DFT results

Crystal & Symmetry & Method & Bulk elastic modulus [GPa] \\
\hline
WYO$_4$ & Cmmm & HSE & 199 \\
Ag2BiInS4 & Pmn21 & r²SCAN+rVV10 & 41 \\